First-principles data

hexagonal CdS (10-10) on an orthorhombic CsO (011) substrate by r²SCAN+rVV10 → work of separation W<sub>sep</sub> 0.284 J/m2, shortest interatomic distance across the interface 3.42 Å, interface dipole barrier 2.50 eV
Ag2CdSnSe4 (I-4) by DD-r²SCANH with spin-orbit coupling → DD-r²SCANH E<sub>g</sub>(min. direct) − E<sub>g</sub>(fundamental) 0.00 eV